Calculated properties

MgO6Rh2Ti [R3, rhombohedral] by PBEsol, quasi-harmonic to first order, at constant pressure, with the electrons' part, if any -> C_p at 300 K (PBEsol) 186 J/(mol K)
Fe7Co [Im-3m] by PBEsol, quasi-harmonic to first order, at constant pressure, with the electrons' part, if any -> C_p at 300 K (PBEsol) 185.6 J/(mol K)